Calculations on tetragonal Li₄SO [P4/mmm] with PET-OMAD-S (machine-learned potential) (remark: doubtful: the cell and its end members may not have kept one structure) yield an energy of mixing from Li2O and Li2S in the Fm-3m structure of 119.4 meV/atom. Calculations on cubic Li₈S₃O [Pm-3m] with rSCAN (remark: doubtful: it includes the strain energy of another functional's geometry) yield an energy of mixing from Li2O and Li2S in the Fm-3m structure of 85.47 meV/atom.